First-principles data

DFT-r2SCAN run on YHf2Zr3N6 (space group C2/m) finished: elastic stiffness C11 = 513 GPa, elastic stiffness C12 = 116 GPa, elastic stiffness C13 = 120 GPa, elastic stiffness C22 = 452 GPa, elastic stiffness C23 = 186 GPa, elastic stiffness C33 = 437 GPa
DFT-PBEsol run on MgGeN2 (space group R-3m), uniaxial strain ε = -0.5% along [11-20] finished: minimum optical phonon frequency ω_min at the Γ point (imaginary modes negative) = 212.0 cm⁻¹, 300 K lattice thermal conductivity (LTC) transverse to the c axis = 20.55 W/m·K, orientation-averaged phonon thermal conductivity at room temperature for isotopically pure material = 19.84 W/m·K
DFT-PBEsol run on CuSnBi (space group F-43m) finished: lattice parameter a = 6.576 angstrom, D_calc = 9.139 g/cm3, avg. NN distance r_NN = 2.847 angstrom
r2SCAN with HSE06 band edges run on InAlAs2 (001)/Ta2C interface (remark: this method failed its lab check) finished: barrier height Φ_Bn = 0.56 eV, barrier height Φ_Bp = 0.80 eV
r2SCAN+rVV10 run on Hg2OI (space group C2/c), at 300 K finished: 3rd-order/2nd-order force ratio in percent for thermal displacements with classical statistics = 22, four-phonon percentage of the total scattering rate of heat-carrying phonons = 17, coherence contribution to lattice thermal conductivity in percent = 26
r2SCAN+U run on LaCrRuO6 (space group P-1) finished: ruthenium 4d occupation number per atom = 5.5, centroid of the occupied Ru 4d PDOS (E_VBM = 0) = -4.26 eV, oxygen 2p occupation number per atom = 4.8, centroid of the occupied O 2p PDOS (E_VBM = 0) = -3.24 eV
DFT-r2SCAN run on gallium ruthenium oxide GaRuO4 (space group P2_1/c), temperature: 600 K finished: frequency at 50% cumulative lattice thermal conductivity = 93 cm⁻¹, frequency at 90% cumulative lattice thermal conductivity = 236 cm⁻¹
DFT-r2SCAN run on intermetallic Sc3Ni7Al2 (space group R-3m) (remark: metallic, and in good metals electrons carry most of the heat) finished: K/μ = 1.99, speed of sound (longitudinal) = 6.44 km/s, v_t = 3.53 km/s, mean sound velocity v_m = 3.93 km/s, Θ_D = 491 K, κ_min = 1.3 W/m·K
DFT-r2SCAN run on ordered Cd0.75Zn0.25Se0.75Te0.25 (space group Cm), under 4.5 GPa pressure finished: minimum optical phonon frequency ω_min at the Γ point (imaginary modes negative) = 16.75 cm⁻¹
DFT-r2SCAN run on lanthanum cobalt bromide La2Co2Br (space group P-6m2) finished: lanthanum 5d occupation number per atom = 2.2, centre of gravity of the occupied La 5d states with respect to the Fermi energy = -2.23 eV, lanthanum 4f occupation number per atom = 0.2, centre of gravity of the occupied La 4f states with respect to the Fermi energy = -2.03 eV, cobalt 3d occupation number per atom = 7.7, centre of gravity of the occupied Co 3d states with respect to the Fermi energy = -2.62 eV
r2SCAN+rVV10 run on beryllium tin antimonide BeSnSb2 (space group I-42d), (1 1 4) face finished: surface energy γ = 0.81 J/m2
DFT-r2SCAN run on cesium thallium lead fluoride CsTlPbF4 (space group I4mm) finished: energy above the convex hull = 70 meV/atom, cohesive energy E_c = 3.70 eV/atom, D_calc = 6.24 g/cm3, formation enthalpy with spin-orbit coupling = -2.325 eV/atom
DFT-r2SCAN run on lanthanum iron oxide LaFeO3 (space group R-3c), (11-20) face, thickness t = 10.9 Å finished: net magnetic moment μ = 0.82 μB per atom
DFT-r2SCAN run on Cd3S2Se (space group Cmc2_1) finished: E_form = -0.80 eV/atom
SG4 run on silver cadmium gallium oxide AgCd2GaO4 (space group Pmn2_1) (remark: doubtful: the gap is so narrow that the bands may be crossed or inverted) finished: calculated minimum direct energy gap = 0.374 eV
r2SCAN+U run on thallium copper manganese chloride Tl3CuMn2Cl9 (space group C2/m) finished: maximum spin moment within an atomic sphere = 4.36 μB